First-principles data

Formula & Space group & Case & Theory & Result \\
\hline
La$_2$Pd$_2$Cu & Immm & - & DFT-r2SCAN & size of the Pd NMR quadrupolar coupling C$_Q$ 251 MHz; highest-frequency Pd NQR line 74.2 MHz; electric field gradient V$_{zz}$ at Cu -5.78 ×10²¹ V/m²; η$_Q$(Cu) 0.98; size of the Cu NMR quadrupolar coupling C$_Q$ 30.7 MHz; highest-frequency Cu NQR line 17.7 MHz \\
wurtzite CdTe & P63mc & - & r2SCAN+rVV10 & sum of the elastic compliance constants s$_{11}$ and s$_{12}$ at 0 K 13.8 1/TPa; elastic compliance S$_{13}$ at 0 K -5.57 1/TPa; elastic compliance S$_{33}$ at 0 K 18.5 1/TPa \\
KCu$_6$O$_8$(021) slab & C2/m & - & r2SCAN+U+rVV10 & surface formation energy 0.6 J m-2 \\
BBr3 & P63/m & at 2 GPa & DD-PBE0 & computed direct band gap 6.266 eV \\
Cu$_2$CdTiS$_4$ & I$\bar{4}$2m & uniaxially strained by -0.5% along [100] & r2SCAN50 & computed direct band gap 4.821 eV \\
Cs$_4$Mg$_3$F$_{10}$ & Cmce & - & DFT-r2SCAN & electron effective mass 0.50 m_e \\
Ag$_3$NbTe$_2$S$_2$ & Cmm2 & - & r2SCAN+rVV10 shifted to the HSE06 gap & refractive index n (λ → ∞) 2.64; ε$_{inf}$ 6.95; n(589 nm) 3.07; long-wavelength refractive-index anisotropy 0.158; birefringence at 589 nm 0.424; threshold energy for direct absorption of 1 per micrometer 2.20 eV \\
Rh$_2$CoSn & I4/mmm & - & DFT-r2SCAN & maximum phonon wavenumber 235 cm⁻¹; arithmetic mean of the phonon frequencies 158 cm⁻¹; Debye temperature θ$_D$ from the average phonon frequency 302 K; widest phononic band gap 0 cm⁻¹; zero-point energy (ZPE) 29.3 meV per atom; specific heat c$_v$ at 298 K 0.247 kJ/(kg K) \\
LaBi3Mn4O12 & Pm & - & DFT-r2SCAN & total spin magnetic moment with spin-orbit coupling 15.97 μB per formula unit \\
Co$_2$FeAl (111) grown on tetragonal HfO$_2$ (101) & - & - & r2SCAN+rVV10 & shortest interfacial contact distance 1.78 Å; interface dipole 0.10 eV \\
Sr$_5$Zn$_4$Al & P4/mmm & - & DFT-r2SCAN & width of the hyperbolic region 0.00 eV; mean imaginary part of the interband dielectric function from 800 to 2500 nm 27 \\
K$_2$PtTe$_3$O$_{12}$ & R$\bar{3}$m & - & DFT-r2SCAN & volume per atom 14 Å^3/atom \\
NiGaRhO$_4$ & P4$_1$22 & - & r2SCAN+U shifted to the HSE06 gap & index of refraction at 589 nm for light polarized perpendicular to the c-axis 2.29; refractive index along the c axis at 589 nm 2.31 \\
La$_8$Sn$_2$Si & C2/m & - & DFT-r2SCAN & average Bader charge of La 0.72 e; average Bader charge of Sn -1.88 e; average Bader charge of Si -2.03 e \\
HgP & R$\bar{3}$m & - & r2SCAN+rVV10 & cohesive energy (E$_{coh}$) 2.12 eV atom⁻¹; mass density 8.35 g cm⁻³; formation energy with SOC 0.049 eV atom⁻¹ \\
V4GaS8 & F-43m & +1.5% biaxial strain in the (001) plane & DFT-PBEsol & density of states within about 0.4 eV of the Fermi energy 0.647 states/eV per atom; energy difference ΔE with respect to the unstrained lattice 3.350 meV per atom; average in-plane stress (tensile positive) 2.189 GPa \\
Y$_2$FeIn & P4/mmm & - & DFT-r2SCAN & saturation magnetization 0.24 T; DOS spin polarization at E$_F$ -38 % \\
orthorhombic Y2TiO5 & Pnma & Ca on Y's site & r2SCAN, against HSE06's band edges & donor energy level below the bottom of the conduction band 4.37 eV; energy separation between the deepest defect level and the nearest band edge 1.09 eV; acceptor charge transition level referenced to the VBM 1.09 eV \\
AlO(OH) & Pmn2$_1$ & - & optB86b-vdW & c$_{33}$ 350 GPa; c$_{44}$ 170 GPa; c$_{66}$ 126 GPa \\
NaLiSrSe$_2$ & P3m1 & - & DFT-PBEsol & one-third of the trace of the high-frequency dielectric tensor 4.678; mean long-wavelength refractive index 2.163; birefringence (n$_e$ − n$_o$) -0.016 \\
PuRh2Si2 & I4/mmm & - & DFT-r2SCAN & lightness in the CIE L*a*b* color space 77; a* 1; CIELAB b* 8; C* 8 \\
Mg4Ta2Ni3Pd3 & P4/mmm & - & DFT-r2SCAN & ΔH$_f$ -0.3 eV atom⁻¹ \\
SnPb$_2$CGe$_2$ & I$\bar{4}$m2 & +1.8% [001]/[110] shear strain & DFT-HSE06 & lowest zone-center optical phonon frequency (negative if imaginary) 40.91 cm⁻¹ \\
rock-salt BaO & Fm$\bar{3}$m & mobile electrons & r2SCAN + spin-orbit coupling & highest power factor normalised by the relaxation time at 300 K 11 ×10¹⁰ W/(m K² s); highest power factor normalised by the relaxation time at 600 K 30 ×10¹⁰ W/(m K² s); highest power factor normalised by the relaxation time at 900 K 55 ×10¹⁰ W/(m K² s) \\